According to r2SCAN, CsRb2VO4 (Pmn21, orthorhombic) has a calculated band gap of 4.09 eV.
According to HSE06, Ag2BeSiSe2S2 (P1, triclinic) has a calculated band gap of 2.94 eV.